First-principles data

| Formula | Symmetry | Case | Theory | Remark | Result |
|---|---|---|---|---|---|
| As7 Mg4 P1 | P1, No. 1 | - | r2SCAN meta-GGA | - | crystallographic density Dx 3.425 g cm⁻³; average distance from each atom to its closest neighbor 2.441 Å; length of lattice vector a 5.556 Å; unit cell dimension b 5.580 Å; c 10.21 Å; average distance between P and its 2 nearest neighbours 2.319 Å |
| rhombohedral PdCoO2 (01-15) contact on sillenite-type Bi12SiO20 (100) | - | - | r2SCAN+rVV10 with HSE06 band edges | this method failed a lab check: a barrier's change between two metals on one substrate | Schottky barrier Φp 2.18 eV |
| Co4Zn5 | I4/mmm | - | r2SCAN meta-GGA | - | Drude plasma energy ħΩ_p 6.12 eV; root-mean-square Fermi velocity 6.47 ×10⁵ m/s; interconnect figure of merit ρλ 11.1 ×10⁻¹⁶ Ω m²; lowest plasma frequency ωp 6.11 eV; largest intraband plasma frequency 6.13 eV; electrical resistivity times electron mean free path (ρ·λ) for transport along the best axis 10.1 ×10⁻¹⁶ Ω m² |
| α-germanium selenide | - | point defect O_Se | r2SCAN+rVV10 with HSE06 band edges | - | 0–0 transition energy for hole capture starting from charge state -2 1.05 eV; mean energy of the phonons coupled to hole capture by a centre of charge -2 15 meV |
| Co1 Sc1 | Pm-3m, No. 221 | (100)-oriented surface, terminated by Sc over Co | r2SCAN meta-GGA | - | workfunction 3.31 eV |
| Ag6 Al6 Y1 | Immm, No. 71 | - | r2SCAN meta-GGA | - | imaginary part of the interband dielectric function at 0.5 eV 72; imaginary part of the interband dielectric function at 0.75 eV 34; imaginary part of the interband dielectric function at 1 eV 28; imaginary part of the interband dielectric function at 1.25 eV 28; imaginary part of the interband dielectric function at 1.5 eV 25; imaginary part of the interband dielectric function at 2 eV 25 |
| Au1 C1 Ti2 Zr1 | P4/mmm, No. 123 | - | r2SCAN meta-GGA | metallic, and in good metals electrons carry most of the heat | ratio of bulk to shear moduli (K/G) 1.56; longitudinal wave speed cL 6.20 km s⁻¹; shear-wave speed cs 3.65 km s⁻¹; average elastic wave velocity vm 4.04 km s⁻¹; θD 480 K; glass limit of κ_lat 1.2 W/m·K |
| Cs2PoOF4 | Cmcm | - | r2SCAN meta-GGA | - | electron band mass 2.00 mₑ |